When Zn3Ir6Mo2Cr in Cmmm is calculated with LAK (remark: doubtful: it includes the strain energy of another functional's geometry), the E_form is -0.26 eV/atom.

We ran r²SCAN on Ca4SbAsO in I4mm (for T = 600 K) and found that its intragranular κ_lat along the a axis (grain size 100 nm) is 1.6 W m-1 K-1, its lattice thermal conductivity κ_L of an individual 100 nm crystallite along the b axis is 1.6 W m-1 K-1 and its lattice thermal conductivity κ_L of an individual 100 nm crystallite along the c axis is 1.0 W m-1 K-1.

We ran r²SCAN on the (110) face of AlIrFeTi in F-43m (NSP calculation) and found that its E_vac − E_F is 4.60 eV.

When the Ti_Al defect (site 3 of 5) in Al5InSb6 in Pm (site fraction 1/10) is calculated with r²SCAN+rVV10, the net μ_spin per cell is 1 μ_B and the maximum spin magnetic moment on a single atom is 0.952 μ_B.

When BiGa2AlSe6 in C2/c (at 300 K) is calculated with r²SCAN+rVV10, the frequency below which phonons contribute 50% of κ_L in 100 nm grains is 32 cm-1 and the frequency below which phonons contribute 90% of κ_L in 100 nm grains is 83 cm-1.

We ran r²SCAN+rVV10 with HSE06 band edges on C18H18Br2N2 in P2_1/c and found that its p-type limit of E_F − E_V is 1.69 eV.

When Ba2Au2Bi in Immm is calculated with r²SCAN+rVV10, the volume-specific absorption cross-section σ_abs/V of a small sphere in H₂O (400–700 nm) is 20 μm²/μm³ and the volume-specific absorption cross-section σ_abs/V of a small sphere in H₂O (700–1350 nm) is 5.9 μm²/μm³.

We ran r²SCAN on SrPtSb in P-6m2 and found that its intraband plasma frequency Ω_p is 4.8 eV, its rms Fermi velocity is 0.72 ×10⁶ m/s, its spin-summed density of states at the Fermi energy is 0.46 per eV per atom, its electron–phonon mass-enhancement parameter λ is 0.52, its electron–phonon transport coupling constant λ_tr is 0.50 and its phonon energy at which the cumulative transport electron-phonon coupling reaches half its total is 7.3 meV.

We ran HSE06 on N on O's site next to Nb on Sn's site in rutile SnO2 in P42/mnm (remark: shallow levels aren't counted) and found that its most negative thermodynamically stable charge state is 0 e.

When the (201) face of Zn4CuNi3 in P4/mmm is calculated with RPBE, the adsorption energy of intact H2 (RPBE) is -0.08 eV.

When Sr2PtAuIn12 in I4/mmm is calculated with PBEsol, the computed bandgap energy is 0.00 eV.

We ran r²SCAN on PtZrMg2 in Cmcm and found that its DOS at E_F with SOC is 0.56 per eV per atom and its SOC-corrected cohesive energy is 4.10 eV/atom.

When C10H6Cl4CuF2N2 in P-1 is calculated with r²SCAN+rVV10, the average volume of copper atoms by Bader partitioning is 10.8 Å3, the average volume of carbon atoms by Bader partitioning is 9.4 Å3, the average volume of nitrogen atoms by Bader partitioning is 11.7 Å3, the average volume of hydrogen atoms by Bader partitioning is 5.7 Å3, the average volume of chlorine atoms by Bader partitioning is 28.7 Å3 and the average volume of fluorine atoms by Bader partitioning is 16.3 Å3.

We ran HSE06 on an As_Ga-B_Ga pair in zincblende gallium arsenide in F-43m and found that its total magnetization for charge state q = +2 is 0 μ_B, its total magnetization for charge state q = +1 is 1 μ_B and its total magnetization for charge state q = 0 is 0 μ_B.

We ran r²SCAN on Ga3YCa in Cmcm and found that its unscreened free-electron (Drude) plasma energy is 3.46 eV, its minimum principal-axis bare plasma energy ħω_p,min is 2.04 eV, its ħω of the lowest plasmon is 13.24 eV, its opaque-surface solar absorptance α_sol is 50 %, its T_lum (film thickness 10 nm) is 27 % and its width of the photon-energy range with hyperbolic dispersion is 0.00 eV.

When Ca4As2Te in Fd-3m is calculated with r²SCAN+rVV10, the electron band mass is 0.54 m_e.

We ran r²SCAN on LaCa2Ge4 in Immm and found that its g(E_F) is 0.44 per eV per atom.

We ran r²SCAN on CuTiF6 in I4/mmm and found that its convex hull distance ΔE_hull is 13 meV/atom, its E_coh is 4.69 eV/atom and its density is 3.21 g/cc.

We ran r²SCAN on Al2Pt2Ni2MnTi in P-4m2 and found that its cell volume per atom is 13.7 Å³ per atom.

We ran PBEsol on MoTi4Nb in P3m1 and found that its basal-plane ρλ is 10.30 10⁻¹⁶ Ω m², its c-axis resistivity–mean free path product is 10.16 10⁻¹⁶ Ω m², its Hill-averaged Poisson ratio is 0.443, its v_L (polycrystal) is 5.075 km/s, its S-wave velocity of the polycrystalline material is 1.621 km/s and its Debye temperature derived from elastic moduli is 217.2 K.

We ran r²SCAN on RbZn2Se2O7H in P-1 and found that its elastic stiffness constant C44 is 12.0 GPa, its elastic stiffness constant C55 is 19.8 GPa, its elastic stiffness constant C66 is 10.8 GPa, its elastic stiffness constant C14 is 4.1 GPa, its elastic stiffness constant C15 is -1.1 GPa and its elastic stiffness constant C16 is 2.5 GPa.

We ran r²SCAN with HSE06 band edges on Mg vacancy in MgCdSi2As4 in I-4 (in the growth that favours it most) (remark: further charges may be stable) and found that its defect formation enthalpy with the Fermi energy at midgap is 1.25 eV.

We ran r²SCAN on PtRhNi2Ge2 in P4mm and found that its unscreened free-electron (Drude) plasma energy is 3.67 eV, its minimum principal-axis bare plasma energy ħω_p,min is 3.55 eV, its ħω of the lowest plasmon is 18.83 eV, its opaque-surface solar absorptance α_sol is 47 %, its T_lum (film thickness 10 nm) is 23 % and its width of the photon-energy range with hyperbolic dispersion is 0.00 eV.

When La2EuZnO5 in I4/mcm is calculated with HSE06, the computed band gap with SOC is 2.53 eV.